First-principles data

[r²SCAN fit to orders, mean field] Zn3FeSe3S [Pmm2], transition: Néel: mean-field Néel temperature T_N from energy mapping = 848 K
[r²SCAN fit to orders, mean field] LaTiOsO6 [P42/m], transition: Néel: mean-field Néel temperature T_N from energy mapping = 402 K
[r²SCAN+rVV10 fit to orders, mean field] CuMn2InTe4 [I-42m], transition: Néel: mean-field Néel temperature T_N from energy mapping = 267 K
[r²SCAN+rVV10 fit to orders, mean field] NaFe2VS4 [Cm], transition: Néel: mean-field Néel temperature T_N from energy mapping = 299 K
[r²SCAN+U+rVV10 fit to orders] Cr2TaO6 [C2/m], transition: Néel: mean-field Néel temperature T_N from energy mapping = 628 K, Curie–Weiss temperature ΘCW from exchange parameters fitted to magnetic orderings = 628 K, magnon band width W_mag (fit to spin configurations) = 242 meV
[r²SCAN+U fit to orders, mean field] MgNi2Co2O5 [R-3m]: mean-field Néel temperature T_N from energy mapping = 372 K
[r²SCAN+U+rVV10 fit to orders, mean field] KNiCl3 [Pm-3m]: mean-field Néel temperature T_N from energy mapping = 543 K
[r²SCAN+U fit to orders, mean field] VO(OH) [Pc], transition: Néel: mean-field Néel temperature T_N from energy mapping = 227 K
[r²SCAN+U+rVV10 fit to orders, mean field] ZnNiO2 [P4/mmm]: mean-field Néel temperature T_N from energy mapping = 435 K
[r²SCAN+rVV10 fit to orders, mean field] RbNiBr3 [Pm-3m]: mean-field Néel temperature T_N from energy mapping = 885 K
[r²SCAN fit to orders] Sr3Cu2Cr2O5S2 [I4/mmm], transition: Néel: mean-field Néel temperature T_N from energy mapping = 361 K, Curie–Weiss temperature ΘCW from exchange parameters fitted to magnetic orderings = -425 K, magnon band width W_mag (fit to spin configurations) = 58 meV, spin-wave speed c from a spin model fitted to the energies of magnetic orderings = 14.3 km s⁻¹
[r²SCAN+rVV10 fit to orders, mean field] KCoO2 [I-42d], transition: Néel: mean-field Néel temperature T_N from energy mapping = 1332 K